SnIn5Pd6 [#65]
functional: r²SCAN
NN Pd–In separation: 2.82 angstrom
NN Pd–Sn separation: 2.83 angstrom

In6Er11Si4 [#139]
functional: r²SCAN
NN Er–Si separation: 2.78 angstrom
In–In nearest-neighbor distance: 2.91 angstrom
NN Er–In separation: 3.04 angstrom

Ba4AsPO [#63]
functional: r2SCAN+rVV10
NN Ba–O separation: 2.56 angstrom
NN Ba–P separation: 3.18 angstrom
NN Ba–As separation: 3.25 angstrom

C14H14O2Se [P-1]
functional: r2SCAN+rVV10
NN C–H separation: 1.08 angstrom
NN C–O separation: 1.20 angstrom
C–C nearest-neighbor distance: 1.36 angstrom
NN C–Se separation: 1.88 angstrom